formula	space group	theory	volume [Å³/atom]
trigonal CuZrIO6	P312	HSE06+D3	13.3
L12 YAl3	Pm-3m	BEEF-vdW	19.2